Calculated properties

Within r²SCAN+rVV10, bilayer CrSiTe$_{3}$ (remark: this method failed a lab check: work of separation) is found to have a work of separation of 0.274 J/m².

Within r²SCAN, NaAsTeO6 [P-31c] is found to have a magnetic moment of 0.0 μB/atom.

YAu4GaAl2 [R-3m] was studied in r²SCAN, where its mean Bader charge (Y) equals 1.87 e, its mean Bader charge (Au) equals -1.50 e, its mean Bader charge (Ga) equals 0.53 e and its mean Bader charge (Al) equals 1.80 e.

Within r²SCAN, Au1 Ga4 Pd1 Sr2 [Amm2, no. 38] is found to have a plasma frequency of 4.40 eV, a rms Fermi velocity of 6.37 ×10⁵ m/s, a resistivity times mean free path of 17.2 ×10⁻¹⁶ Ω m², a lowest plasma frequency of 3.69 eV, a highest plasma frequency of 5.16 eV and a resistivity times mean free path along best axis of 13.2 ×10⁻¹⁶ Ω m².

Within r²SCAN+rVV10, BaAg2BiP [P4/nmm] is found to have a field gradient Vzz (Ba) of 3.94 ×10²¹ V/m², a field gradient's asymmetry (Ba) of 0.00, a quadrupole coupling size (Ba) of 22.5 MHz, a highest NQR line (Ba) of 11.3 MHz, a field gradient Vzz (Bi) of -54.9 ×10²¹ V/m² and a field gradient's asymmetry (Bi) of 0.00.

Within r²SCAN, YSc3S4 [Cmmm] is found to have a nearest neighbours (Sc–S) of 2.59 Å and a nearest neighbours (Y–S) of 2.71 Å.

Within HSE06 with spin–orbit coupling, holes in the valence band of La4 N2 Se3 [C2/c, no. 15] is found to have a Seebeck coefficient at 600 K (doping 1e+18 per cm³) of 734 μV/K, a Seebeck coefficient at 600 K (doping 1e+19 per cm³) of 535 μV/K, a Seebeck coefficient at 600 K (doping 1e+20 per cm³) of 338 μV/K and a Seebeck coefficient at 600 K (doping 1e+21 per cm³) of 146 μV/K.

Within r²SCAN+U, Co2 O12 Y5 [P1, no. 1] is found to have an elastic constant (C24) of 15.7 GPa, an elastic constant (C25) of 0.3 GPa, an elastic constant (C26) of -0.7 GPa, an elastic constant (C34) of 2.3 GPa, an elastic constant (C35) of 1.3 GPa and an elastic constant (C36) of 0.0 GPa.